First-principles data

Task: estimate the GGA-PBEsol result for MgCd2PAs (P3m1).
Answer: unit cell volume (5 atoms) 104.7 Å³

Q: What does GGA-PBE give for In4BSb5 (Cm)?
A: The unit cell volume (20 atoms) is 643.1 Å³.

Q: What does TPSS give for TaRu5Al4 (P4/mmm)?
A: The unit cell volume (Z = 1) is 139.4 Å³.

Q: What does r²SCAN+rVV10 give for Sr8SbP4 (C2/m)?
A: The unit cell volume is 1060 Å³ and the number of formula units Z is 2.

Q: What does GGA-PBEsol give for Ti3Ni3O8 (R-3m)?
A: The unit cell volume (hexagonal axes, 42 atoms) is 431.5 Å³.

Q: What does MACE-MPA-0 (machine-learned potential) give for Ba3SrO2Br4 (Cm)?
A: The unit cell volume is 642.3 Å³ and the number of formula units Z is 2.

Task: estimate the r²SCAN+D4 result for Nb2V (P-3m1).
Answer: unit cell volume 50.13 Å³ and number of formula units Z 1

Task: estimate the r²SCAN result for Co3Au3HgSn4 (C2/m).
Answer: unit cell volume (44 atoms) 801.2 Å³

Task: estimate the r²SCAN+D3(BJ) result for Ga2Se3S2 (Cm).
Answer: unit cell volume (14 atoms) 327.7 Å³ and volume per atom 23.41 Å³

Q: What does r²SCAN give for InGa3N3Sb (Cm)?
A: The unit cell volume is 299.1 Å³, the number of formula units Z is 2 and the volume per atom is 18.69 Å³.

Task: estimate the HISS result for TiPt2Cu (I4/mmm).
Answer: unit cell volume (Z = 2) 112.5 Å³

Task: estimate the r²SCAN+rVV10 result for CsSnBr3 (Pnma).
Answer: unit cell volume (20 atoms) 712.6 Å³

Task: estimate the r²SCAN+U result for Cs2NiF6 (Fm-3m).
Answer: unit cell volume 703.8 Å³ and number of formula units Z 4

Q: What does GGA-PBEsol give for Rh2Sb (P63/mmc)?
A: The unit cell volume (Z = 2) is 104.8 Å³.

Task: estimate the MACE-MPA-0 (machine-learned potential) result for MgCd2Zn2O5 (C2/m).
Answer: unit cell volume (20 atoms) 230.3 Å³

Q: What does HSEsol give for MgHgCd2Se4 (I-42m)?
A: The unit cell volume is 440.2 Å³, the number of atoms in the cell is 16 and the volume per atom is 27.51 Å³.